HfS₄Sr₂ (Pbam, no. 55), p-type conduction / HSE06 + SOC / Seebeck coefficient α for a doping density of 1e+18/cm³ at 900 K 650 μV/K / Seebeck coefficient α for a doping density of 1e+19/cm³ at 900 K 452 μV/K / Seebeck coefficient α for a doping density of 1e+20/cm³ at 900 K 264 μV/K / Seebeck coefficient α for a doping density of 1e+21/cm³ at 900 K 114 μV/K
brannerite-type MgO₆V₂, CB electrons / r²SCAN + SOC / Seebeck coefficient α for a doping density of 1e+18/cm³ at 900 K -888 μV/K / Seebeck coefficient α for a doping density of 1e+19/cm³ at 900 K -689 μV/K / Seebeck coefficient α for a doping density of 1e+20/cm³ at 900 K -491 μV/K / Seebeck coefficient α for a doping density of 1e+21/cm³ at 900 K -293 μV/K
ZnAs2 (P21/c), holes / HSE06 + SOC / Seebeck coefficient α for a doping density of 1e+18/cm³ at 900 K 565 μV/K / Seebeck coefficient α for a doping density of 1e+19/cm³ at 900 K 409 μV/K / Seebeck coefficient α for a doping density of 1e+20/cm³ at 900 K 218 μV/K / Seebeck coefficient α for a doping density of 1e+21/cm³ at 900 K 73 μV/K
MgZnPtO4 (Imma), holes / r²SCAN + SOC / Seebeck coefficient α for a doping density of 1e+18/cm³ at 900 K 723 μV/K / Seebeck coefficient α for a doping density of 1e+19/cm³ at 900 K 528 μV/K / Seebeck coefficient α for a doping density of 1e+20/cm³ at 900 K 331 μV/K / Seebeck coefficient α for a doping density of 1e+21/cm³ at 900 K 148 μV/K
AsFeP (P2₁/c, no. 14), p-type conduction / r²SCAN + SOC (remark: The undoped crystal's own electrons and holes change the coefficient by 10 μV/K or more up to 10¹⁹ per cm³ at 600 K and up to 10²⁰ at 900 K, and the second set's often at heavier doping and lower temperature too. Those values, of which some even have their sign reversed, hang on the gap, and on giving electrons and holes the same relaxation time. r2SCAN usually makes a gap too narrow) / Seebeck coefficient α for a doping density of 1e+18/cm³ at 900 K -158 μV/K / Seebeck coefficient α for a doping density of 1e+19/cm³ at 900 K -109 μV/K / Seebeck coefficient α for a doping density of 1e+20/cm³ at 900 K 273 μV/K / Seebeck coefficient α for a doping density of 1e+21/cm³ at 900 K 266 μV/K
InSr (Fdd2, no. 43), p-type conduction / HSE06 + SOC / Seebeck coefficient α for a doping density of 1e+18/cm³ at 900 K -71 μV/K / Seebeck coefficient α for a doping density of 1e+19/cm³ at 900 K -70 μV/K / Seebeck coefficient α for a doping density of 1e+20/cm³ at 900 K -58 μV/K / Seebeck coefficient α for a doping density of 1e+21/cm³ at 900 K 51 μV/K
CdSe₄Zn₃ (Amm2, no. 38), p-type conduction / r²SCAN + SOC / Seebeck coefficient α for a doping density of 1e+18/cm³ at 900 K 672 μV/K / Seebeck coefficient α for a doping density of 1e+19/cm³ at 900 K 475 μV/K / Seebeck coefficient α for a doping density of 1e+20/cm³ at 900 K 284 μV/K / Seebeck coefficient α for a doping density of 1e+21/cm³ at 900 K 127 μV/K
Ca₃N₃V (Cmcm, no. 63), CB electrons / r²SCAN + SOC (remark: The undoped crystal's own electrons and holes change the coefficient by 10 μV/K or more up to 10¹⁹ per cm³ at 900 K, and the second set's often at heavier doping and lower temperature too. Those values hang on the gap, and on giving electrons and holes the same relaxation time. r2SCAN usually makes a gap too narrow. HSE06 gives these bands a gap of 1.89 eV) / Seebeck coefficient α for a doping density of 1e+18/cm³ at 900 K -266 μV/K / Seebeck coefficient α for a doping density of 1e+19/cm³ at 900 K -532 μV/K / Seebeck coefficient α for a doping density of 1e+20/cm³ at 900 K -354 μV/K / Seebeck coefficient α for a doping density of 1e+21/cm³ at 900 K -178 μV/K
MgH₄C₄O₆ (C2/c, no. 15), p-type conduction / r²SCAN + SOC (remark: The holes are so heavy that they may hop rather than move in bands, which the calculation assumes) / Seebeck coefficient α for a doping density of 1e+18/cm³ at 900 K 801 μV/K / Seebeck coefficient α for a doping density of 1e+19/cm³ at 900 K 603 μV/K / Seebeck coefficient α for a doping density of 1e+20/cm³ at 900 K 404 μV/K / Seebeck coefficient α for a doping density of 1e+21/cm³ at 900 K 202 μV/K
SbS (P-3m1), holes / HSE06 + SOC / Seebeck coefficient α for a doping density of 1e+18/cm³ at 900 K -17 μV/K / Seebeck coefficient α for a doping density of 1e+19/cm³ at 900 K -12 μV/K / Seebeck coefficient α for a doping density of 1e+20/cm³ at 900 K 42 μV/K / Seebeck coefficient α for a doping density of 1e+21/cm³ at 900 K 42 μV/K
AgBSe2 (I-42d), holes / r²SCAN + SOC / Seebeck coefficient α for a doping density of 1e+18/cm³ at 900 K 788 μV/K / Seebeck coefficient α for a doping density of 1e+19/cm³ at 900 K 590 μV/K / Seebeck coefficient α for a doping density of 1e+20/cm³ at 900 K 393 μV/K / Seebeck coefficient α for a doping density of 1e+21/cm³ at 900 K 205 μV/K
AgScCr₂O₈·2H₂O (P1̄, no. 2), p-type conduction / HSE06 + SOC (remark: The holes are so heavy that they may hop rather than move in bands, which the calculation assumes) / Seebeck coefficient α for a doping density of 1e+18/cm³ at 900 K 778 μV/K / Seebeck coefficient α for a doping density of 1e+19/cm³ at 900 K 580 μV/K / Seebeck coefficient α for a doping density of 1e+20/cm³ at 900 K 381 μV/K / Seebeck coefficient α for a doping density of 1e+21/cm³ at 900 K 176 μV/K
SmH3 (P-3c1), holes / HSE06 / Seebeck coefficient α for a doping density of 1e+18/cm³ at 900 K 127 μV/K / Seebeck coefficient α for a doping density of 1e+19/cm³ at 900 K 274 μV/K / Seebeck coefficient α for a doping density of 1e+20/cm³ at 900 K 125 μV/K
alpha-CNb₂ (Pnma, no. 62), CB electrons / r²SCAN + SOC (remark: The undoped crystal's own electrons and holes change the coefficient by 10 μV/K or more up to 10²¹ per cm³ at 300 K, up to 10²¹ at 600 K and up to 10²¹ at 900 K, and the second set's often at heavier doping and lower temperature too. Those values hang on the overlap, and on giving electrons and holes the same relaxation time. r2SCAN can close a real gap) / Seebeck coefficient α for a doping density of 1e+18/cm³ at 900 K -49 μV/K / Seebeck coefficient α for a doping density of 1e+19/cm³ at 900 K -49 μV/K / Seebeck coefficient α for a doping density of 1e+20/cm³ at 900 K -50 μV/K / Seebeck coefficient α for a doping density of 1e+21/cm³ at 900 K -54 μV/K
Ga₂O₄Sn (Ama2, no. 40), p-type conduction / HSE06 + SOC / Seebeck coefficient α for a doping density of 1e+18/cm³ at 900 K 814 μV/K / Seebeck coefficient α for a doping density of 1e+19/cm³ at 900 K 616 μV/K / Seebeck coefficient α for a doping density of 1e+20/cm³ at 900 K 417 μV/K / Seebeck coefficient α for a doping density of 1e+21/cm³ at 900 K 219 μV/K
AlLaO₆W (P312, no. 149), p-type conduction / r²SCAN + SOC / Seebeck coefficient α for a doping density of 1e+18/cm³ at 900 K 875 μV/K / Seebeck coefficient α for a doping density of 1e+19/cm³ at 900 K 677 μV/K / Seebeck coefficient α for a doping density of 1e+20/cm³ at 900 K 479 μV/K / Seebeck coefficient α for a doping density of 1e+21/cm³ at 900 K 284 μV/K
O₅SiSr₃ (P4/ncc, no. 130), p-type conduction / HSE06 + SOC / Seebeck coefficient α for a doping density of 1e+18/cm³ at 900 K 867 μV/K / Seebeck coefficient α for a doping density of 1e+19/cm³ at 900 K 669 μV/K / Seebeck coefficient α for a doping density of 1e+20/cm³ at 900 K 470 μV/K / Seebeck coefficient α for a doping density of 1e+21/cm³ at 900 K 271 μV/K
CuNb₁₃O₃₃ (C2/m, no. 12), CB electrons / r²SCAN + SOC (remark: The undoped crystal's own electrons and holes change the coefficient by 10 μV/K or more up to 10¹⁸ per cm³ at 900 K, and the second set's often at heavier doping and lower temperature too. Those values hang on the gap, and on giving electrons and holes the same relaxation time. r2SCAN usually makes a gap too narrow. HSE06 gives these bands a gap of 1.95 eV) / Seebeck coefficient α for a doping density of 1e+18/cm³ at 900 K -544 μV/K / Seebeck coefficient α for a doping density of 1e+19/cm³ at 900 K -421 μV/K / Seebeck coefficient α for a doping density of 1e+20/cm³ at 900 K -227 μV/K / Seebeck coefficient α for a doping density of 1e+21/cm³ at 900 K -82 μV/K
S₃SbSc (P2₁/m, no. 11), CB electrons / HSE06 + SOC / Seebeck coefficient α for a doping density of 1e+18/cm³ at 900 K -635 μV/K / Seebeck coefficient α for a doping density of 1e+19/cm³ at 900 K -439 μV/K / Seebeck coefficient α for a doping density of 1e+20/cm³ at 900 K -244 μV/K / Seebeck coefficient α for a doping density of 1e+21/cm³ at 900 K -81 μV/K
sodalite-type Al₆O₁₆Sr₄W (I4̄3m, no. 217), CB electrons / HSE06 + SOC / Seebeck coefficient α for a doping density of 1e+18/cm³ at 900 K -561 μV/K / Seebeck coefficient α for a doping density of 1e+19/cm³ at 900 K -364 μV/K / Seebeck coefficient α for a doping density of 1e+20/cm³ at 900 K -178 μV/K / Seebeck coefficient α for a doping density of 1e+21/cm³ at 900 K -33 μV/K
O₆SiSrTe (P312, no. 149), p-type conduction / HSE06 + SOC (remark: The holes are so heavy that they may hop rather than move in bands, which the calculation assumes) / Seebeck coefficient α for a doping density of 1e+18/cm³ at 900 K 912 μV/K / Seebeck coefficient α for a doping density of 1e+19/cm³ at 900 K 714 μV/K / Seebeck coefficient α for a doping density of 1e+20/cm³ at 900 K 516 μV/K / Seebeck coefficient α for a doping density of 1e+21/cm³ at 900 K 316 μV/K
Hg4Te3Se (Pmn21), electrons / HSE06 + SOC / Seebeck coefficient α for a doping density of 1e+18/cm³ at 900 K -75 μV/K / Seebeck coefficient α for a doping density of 1e+19/cm³ at 900 K -92 μV/K
příbramite (CuSbSe₂) (Pnma, no. 62), p-type conduction / r²SCAN + SOC (remark: The undoped crystal's own electrons and holes change the coefficient by 10 μV/K or more up to 10¹⁸ per cm³ at 600 K and up to 10²⁰ at 900 K, and the second set's often at heavier doping and lower temperature too. Those values, of which some even have their sign reversed, hang on the gap, and on giving electrons and holes the same relaxation time. r2SCAN usually makes a gap too narrow) / Seebeck coefficient α for a doping density of 1e+18/cm³ at 900 K -253 μV/K / Seebeck coefficient α for a doping density of 1e+19/cm³ at 900 K 69 μV/K / Seebeck coefficient α for a doping density of 1e+20/cm³ at 900 K 360 μV/K / Seebeck coefficient α for a doping density of 1e+21/cm³ at 900 K 184 μV/K
Ca₅P₈ (C2/m, no. 12), CB electrons / HSE06 + SOC / Seebeck coefficient α for a doping density of 1e+18/cm³ at 900 K -676 μV/K / Seebeck coefficient α for a doping density of 1e+19/cm³ at 900 K -478 μV/K / Seebeck coefficient α for a doping density of 1e+20/cm³ at 900 K -281 μV/K / Seebeck coefficient α for a doping density of 1e+21/cm³ at 900 K -100 μV/K